Computed values

## Mn2CaP2 (I4/mmm, #139), (103) surface plane, terminated by Mn over P
DFT (r2SCAN) results
vertical relaxation of surface manganese (negative towards the centre of the slab): 0.07 Å

## strontium gallate (SrGa2O4) (P2_1/c, #14), (100) surface plane, terminated by O over Sr
DFT (r2SCAN) results
vertical relaxation of surface oxygen (negative towards the centre of the slab): -0.49 Å

## tetragonal zircon bismuth orthovanadate (I4_1/amd, #141), (101) surface plane, terminated by Bi over 2 O
DFT (r2SCAN) results
vertical relaxation of surface bismuth (negative towards the centre of the slab): -0.30 Å

## RhMgLa (Pnma, #62), (101) surface plane, terminated by Mg over Rh
DFT (r2SCAN) results
vertical relaxation of surface magnesium (negative towards the centre of the slab): -0.05 Å

## Ni4Fe (I4/m, #87), (121) surface plane, terminated by Ni4Fe over Ni4Fe
DFT (r2SCAN) results
vertical relaxation of surface nickel (negative towards the centre of the slab): -0.04 Å
vertical relaxation of surface iron (negative towards the centre of the slab): 0.00 Å

## hcp cadmium metal (P6_3/mmc, #194), (10-11) surface plane, terminated by Cd over Cd
DFT (r2SCAN) results
vertical relaxation of surface cadmium (negative towards the centre of the slab): -0.57 Å

## K2NiF4-type dicalcium germanate (I4/mmm, #139), (110) surface plane, terminated by a half-occupied layer of O over Ca2GeO2
DFT (r2SCAN) results
vertical relaxation of surface oxygen (negative towards the centre of the slab): -0.23 Å

## Pt3Hf2 (I4/mmm, #139), (001) surface plane, terminated by Pt over Hf
DFT (r2SCAN) results
vertical relaxation of surface platinum (negative towards the centre of the slab): 0.01 Å

## InNi3 (P6_3/mmc, #194), (10-11) surface plane, terminated by 2 Ni over NiIn
DFT (r2SCAN) results
vertical relaxation of surface nickel (negative towards the centre of the slab): -0.22 Å

## AlBi2Se2BrCl4 (P-1, #2), (010) surface plane, terminated by Cl over a half-occupied layer of Br and Bi
r²SCAN+rVV10 results
vertical relaxation of surface chlorine (negative towards the centre of the slab): 0.11 Å

## C15 Rh2Gd, (100) surface plane, terminated by a half-occupied layer of Rh over Gd
DFT (r2SCAN) results
vertical relaxation of surface rhodium (negative towards the centre of the slab): -0.20 Å

## AlInN2 (Pna2_1, #33), (010) surface plane, terminated by N over InAl
DFT (r2SCAN) results
vertical relaxation of surface nitrogen (negative towards the centre of the slab): -0.01 Å